First-principles data

triclinic Li5VO4 (lithium vanadium oxide) in #2 by r2SCAN+U => average Bader charge of Li 0.87 e, average Bader charge of V 1.87 e, average Bader charge of O -1.56 e
Ag5InSn in C2/c by r²SCAN => average Bader charge of Ag -0.12 e, average Bader charge of In 0.40 e, average Bader charge of Sn 0.21 e
Mg3Cu4 in I4/mmm by r²SCAN => average Bader charge of Mg 1.31 e, average Bader charge of Cu -0.98 e
monoclinic Sc2Pt2GeSi3 in #8 by r²SCAN => average Bader charge of Sc 1.57 e, average Bader charge of Pt -1.56 e, average Bader charge of Ge -0.37 e, average Bader charge of Si 0.12 e